Simulation summary

According to r2SCAN+rVV10, beta-zirconium(IV) molybdate has a G-modulus of 48 GPa and a tensile modulus of 125 GPa. According to r2SCAN, HfTa4Fe5 (P4/mmm) has a G-modulus of 85.5 GPa, a tensile modulus of 224 GPa, a Poisson's ratio of 0.31, a volumetric mass density of 13.5 g/cm3, a bulk modulus −V(∂P/∂V) of 195 GPa and an elastic anisotropy (universal index) of 0.09. According to r2SCAN, Y2Rh3IrGa4 (P-4m2) has a G-modulus of 32.3 GPa, a tensile modulus of 89.9 GPa, a Poisson's ratio of 0.39, a volumetric mass density of 8.94 g/cm3, a bulk modulus −V(∂P/∂V) of 140 GPa and an elastic anisotropy (universal index) of 0.29. At the r2SCAN level, Ba2ScPt4Ga3 (P-4m2) shows a G-modulus of 19.0 GPa, a tensile modulus of 52.9 GPa, a Poisson's ratio of 0.39, a volumetric mass density of 10 g/cm3, a bulk modulus −V(∂P/∂V) of 83.2 GPa and an elastic anisotropy (universal index) of 2.8. At the r2SCAN level, Sr3Mg7Sn4 (C2/m) shows a G-modulus of 29.1 GPa, a tensile modulus of 70.4 GPa, a Poisson's ratio of 0.21, a volumetric mass density of 3.92 g/cm3, a bulk modulus −V(∂P/∂V) of 39.6 GPa and an elastic anisotropy (universal index) of 0.31. According to r2SCAN, La6ZnAl3 (P21/m) has a G-modulus of 15.0 GPa, a tensile modulus of 39.8 GPa, a Poisson's ratio of 0.33, a volumetric mass density of 5.66 g/cm3, a bulk modulus −V(∂P/∂V) of 38.6 GPa and an elastic anisotropy (universal index) of 3.9. At the r2SCAN+rVV10 level, AgGaSiSe4 (I-4) shows a G-modulus of 17.3 GPa, a tensile modulus of 45.2 GPa, a Poisson's ratio of 0.31, a volumetric mass density of 4.97 g/cm3, a bulk modulus −V(∂P/∂V) of 39.3 GPa and an elastic anisotropy (universal index) of 1.3. Measurements on AgGaSiSe4 (orthorhombic) find a density of 5.003 g/cm³ (180 K, calculated from X-ray cell). According to r2SCAN+rVV10, Cu3TaTe2Se2 (Cmm2) has a G-modulus of 25.7 GPa, a tensile modulus of 63.5 GPa, a Poisson's ratio of 0.24, a volumetric mass density of 6.81 g/cm3, a bulk modulus −V(∂P/∂V) of 39.9 GPa and an elastic anisotropy (universal index) of 0.09. According to r2SCAN, Ta4GaSi (I422) has a G-modulus of 131 GPa and a tensile modulus of 327 GPa. At the r2SCAN level, Li15Ge4 (I-43d) shows a G-modulus of 20.4 GPa, a tensile modulus of 49.6 GPa, a Poisson's ratio of 0.22, a volumetric mass density of 2.15 g/cm3, a bulk modulus −V(∂P/∂V) of 29.3 GPa and an elastic anisotropy (universal index) of 0.77. According to r2SCAN, Zr3Ag2 (I4/mmm) has a G-modulus of 44.4 GPa, a tensile modulus of 117 GPa, a Poisson's ratio of 0.32, a volumetric mass density of 7.89 g/cm3, a bulk modulus −V(∂P/∂V) of 106 GPa and an elastic anisotropy (universal index) of 1.4. At the r2SCAN level, PdCuAg4 (C2/m) shows a G-modulus of 32.7 GPa, a tensile modulus of 90.1 GPa, a Poisson's ratio of 0.38, a volumetric mass density of 10.5 g/cm3, a bulk modulus −V(∂P/∂V) of 122 GPa and an elastic anisotropy (universal index) of 1.8. According to r2SCAN, CsCa(N3)3·H2O (P-1) has a G-modulus of 9.0 GPa, a tensile modulus of 23.0 GPa, a Poisson's ratio of 0.28, a volumetric mass density of 2.49 g/cm3, a bulk modulus −V(∂P/∂V) of 16.1 GPa and an elastic anisotropy (universal index) of 1.9. According to r2SCAN, CaPd2O4 (I41/a) has a G-modulus of 34.9 GPa, a tensile modulus of 94.4 GPa, a Poisson's ratio of 0.35, a volumetric mass density of 6.19 g/cm3, a bulk modulus −V(∂P/∂V) of 104 GPa and an elastic anisotropy (universal index) of 7.0. At the r2SCAN+U level, V3BO6 (Pnma) shows a G-modulus of 102 GPa, a tensile modulus of 262 GPa, a Poisson's ratio of 0.28, a volumetric mass density of 4.46 g/cm3, a bulk modulus −V(∂P/∂V) of 199 GPa and an elastic anisotropy (universal index) of 0.08. According to r2SCAN+rVV10, BaCdS2 (Pnma) has a G-modulus of 23.2 GPa, a tensile modulus of 59.9 GPa, a Poisson's ratio of 0.29, a volumetric mass density of 4.95 g/cm3, a bulk modulus −V(∂P/∂V) of 46.6 GPa and an elastic anisotropy (universal index) of 0.52.